Calculated properties

r2SCAN meta-GGA gives W23Rh48Ge (Pm) a volume of the unit cell (Z = 1) of 1027 Å³ and a volume per atom of 14.27 Å³. MS-PBEl predicts that In3AlSb4 (Amm2) has a volume of the unit cell of 544.0 Å³ and a number of formula units Z of 2.